1. K2LiVO4 (space group C2/m): DFT-r2SCAN effective mass of holes at 19° to the c-axis 6.3 m_0, b-axis hole mass m<sub>h</sub>,b 21 m_0, hole mass 19° off the bc-plane normal 24 m_0